First-principles data

At the AM05 level, NbVW [#129] shows a cell volume (Z = 2) of 91.96 Å³ and a volume per atom of 15.33 Å³.